| Formula | Space group | Functional | Permittivity at 633 nm (ε1) | Permittivity at 633 nm (ε2) |
|---|---|---|---|---|
| PdZr$_6$Sb$_2$ | P$\bar{6}$2m, hexagonal | r2SCAN meta-GGA | 2.6 | 21 |